r2SCAN run on Mn2V3O8 [R-3] finished: volume of the unit cell (hexagonal axes) = 439.1 Å³, number of formula units Z = 3, volume per atom = 11.26 Å³
HSE06 run on B3P3N8 [Cc] finished: volume of the unit cell = 458.1 Å³, number of atoms in the cell = 56, volume per atom = 8.180 Å³
r2SCAN run on FePd15Sn4 [P4/mmm] finished: volume of the unit cell (Z = 1) = 314.0 Å³, volume per atom = 15.70 Å³
MACE-MPA-0 (machine-learned potential) run on FeAgPd5Cu2 [Fmm2] finished: volume of the unit cell (36 atoms) = 527.2 Å³, volume per atom = 14.64 Å³
r2SCAN run on CaMgAu2Al [F222] finished: volume of the unit cell = 423.1 Å³, number of atoms in the cell = 20, volume per atom = 21.16 Å³
r2SCAN run on ZnAl3SiN5 [Cm] finished: volume of the unit cell = 207.6 Å³, number of formula units Z = 2
rVV10 run on C8H7SbS2 [P21] finished: volume of the unit cell (36 atoms) = 477.8 Å³
r2SCAN run on LaZn2 [P6/mmm] finished: volume of the unit cell (Z = 1) = 68.45 Å³, volume per atom = 22.82 Å³
r2SCAN run on Cr2Co2NiPt3 [Fmmm] (remark: doubtful: the cell isn't fully relaxed) finished: volume of the unit cell = 427.6 Å³, number of atoms in the cell = 32, volume per atom = 13.36 Å³
r²SCAN+rVV10 run on TbSeI [Pmmn] finished: volume of the unit cell = 211.5 Å³, number of formula units Z = 2, volume per atom = 35.25 Å³
PET-OMat-S+D3(BJ) (machine-learned potential) run on Sc4SiGeO10 [I-4m2] finished: volume of the unit cell = 413.2 Å³, number of formula units Z = 2, volume per atom = 12.91 Å³
SOGGA run on B1 YN finished: volume of the unit cell (8 atoms) = 113.7 Å³